First-principles data

formula & space group & case & theory & result \\
\hline
AlRuVO5 & Cc & - & r2SCAN+U & highest magnetic moment on any atom 0.91 Bohr magnetons; μ_0M_s 0.00 T; energy gain of the FM state over the most stable alternative spin configuration -22 meV per magnetic atom \\
zircon-type holmium phosphate & - & conduction-band electrons & r2SCAN + SOC & Seebeck coefficient at 600 K and a carrier concentration of 1e+18 cm⁻³ -762 μV K⁻¹; Seebeck coefficient at 600 K and a carrier concentration of 1e+19 cm⁻³ -564 μV K⁻¹; Seebeck coefficient at 600 K and a carrier concentration of 1e+20 cm⁻³ -367 μV K⁻¹; Seebeck coefficient at 600 K and a carrier concentration of 1e+21 cm⁻³ -180 μV K⁻¹ \\